Q: What does PET-OMat-S+D3(BJ) (machine-learned potential) give for a nanosheet of monoclinic W₂Mo₃S₉Se (space group Cm) (2-layer slab)?
A: The cleavage energy is 0.51 J m-2.

Task: estimate the PET-OMAD-S+D3(BJ) (machine-learned potential) result for a nanosheet of monoclinic Hf₃PtSe₈ (space group C2/m) (1L).
Answer: cleavage energy 0.69 J m-2